Simulation summary

Within a test of r²SCAN+U's magnetic order (no splitting calculated), VO₂ in Pmn2₁ is found to have a mean AM spin splitting at the HSE06 level of 0.000 eV.
K₃NbH₆ in P2₁/c was studied in a test of r²SCAN's magnetic order (no splitting calculated), where its mean AM spin splitting at the HSE06 level equals 0.000 eV.
KVBr₂F₂ in P4/mmm was studied in a test of r²SCAN+U+rVV10's magnetic order (no splitting calculated), where its mean AM spin splitting at the HSE06 level equals 0.000 eV.
Ni(OH)F in Pmn2₁ was studied in a study of an altermagnet's splitting in HSE06 (with r²SCAN+U's k-mesh correction), where its mean AM spin splitting at the HSE06 level equals 0.029 eV.
Within a study of an altermagnet's splitting in HSE06 (with r²SCAN+U's k-mesh correction), CrTa₂O₆ in P2₁/c (remark: from a coarse k-mesh) is found to have a mean AM spin splitting at the HSE06 level of 0.019 eV.
Within a study of an altermagnet's splitting in HSE06 (with r²SCAN+U's k-mesh correction), Ba₂NbMoO₆ in P4₂/mmc (remark: from a coarse k-mesh) is found to have a mean AM spin splitting at the HSE06 level of 0.062 eV.
CaCoOS in P6₃mc was studied in a test of r²SCAN's magnetic order (no splitting calculated), where its mean AM spin splitting at the HSE06 level equals 0.000 eV.
Ba₂GdMoO₆ in C2/m was studied in a test of r²SCAN+U's magnetic order (no splitting calculated), where its mean AM spin splitting at the HSE06 level equals 0.000 eV.
Within a study of an altermagnet's splitting in HSE06 (with r²SCAN's k-mesh correction), spinel CdMn₂O₄ (remark: from a coarse k-mesh) is found to have a mean AM spin splitting at the HSE06 level of 0.087 eV.
Cs₂ReCl₄F₂ in C2/m was studied in a test of r²SCAN+rVV10's magnetic order (no splitting calculated), where its mean AM spin splitting at the HSE06 level equals 0.000 eV.
RuOF3 in C2 was studied in a study of an altermagnet's splitting in HSE06 (with r²SCAN's k-mesh correction) (remark: from a coarse k-mesh), where its mean AM spin splitting at the HSE06 level equals 0.075 eV.
Sc₂WO₅ in C2/c was studied in a test of r²SCAN+U's magnetic order (no splitting calculated), where its mean AM spin splitting at the HSE06 level equals 0.000 eV.
NbTcO₄ in P2₁ was studied in a study of an altermagnet's splitting in HSE06 (with r²SCAN's k-mesh correction) (remark: from a coarse k-mesh), where its mean AM spin splitting at the HSE06 level equals 0.123 eV.
NiMn₂(BO₃)₂ in P2₁2₁2 was studied in a study of an altermagnet's splitting in HSE06 (with r²SCAN's k-mesh correction) (remark: from a coarse k-mesh), where its mean AM spin splitting at the HSE06 level equals 0.070 eV.